Simulation summary

r2SCAN gives Ga6Co6Zr (space group Immm, no. 71) an elastic stiffness C11 of 262 GPa, an elastic stiffness C12 of 70.4 GPa, an elastic stiffness C13 of 114 GPa, an elastic stiffness C22 of 326 GPa, an elastic stiffness C23 of 66.5 GPa and an elastic stiffness C33 of 281 GPa.
r2SCAN+U predicts that ilmenite-type NiMnO3 (space group R-3) has an elastic stiffness C15 of 0.8 GPa.
r2SCAN+rVV10 predicts that Sc4Te5S (space group C2/m) has an elastic stiffness C46 of -3.0 GPa.
r2SCAN predicts that Cu2MgY2 (space group P4/mbm, no. 127) has an elastic stiffness C11 of 82.8 GPa, an elastic stiffness C12 of 61.7 GPa, an elastic stiffness C13 of 53.6 GPa, an elastic stiffness C33 of 83.4 GPa, an elastic stiffness C44 of 10.6 GPa and an elastic stiffness C66 of 16.4 GPa.